DFT results

## LuThPt<sub>2</sub> (space group C2/m)
DFT (r2SCAN) results
volume of the unit cell (Z = 4): 363.4 Å³
volume per atom: 22.71 Å³